Within r2SCAN meta-GGA, WNi2Rh3 (space group Cmmm) is found to have a magnetization of 0.26 T and a degree of spin polarisation at the Fermi energy of -10 %.